GaAs
functional: GFN1-xTB (tight binding)
conventional cell volume (8 atoms): 192.6 Å³
volume per atom: 24.07 Å³

Ti2CH (R-3m)
functional: r2SCAN
conventional cell volume (hexagonal axes, Z = 3): 119.2 Å³

MgCu6Si2 (P4/mmm)
functional: r2SCAN
conventional cell volume: 121.0 Å³
number of atoms in the cell: 9

Bi4GeTe7 (P-3m1)
functional: optB86b-vdW
conventional cell volume: 399.7 Å³
number of atoms in the cell: 12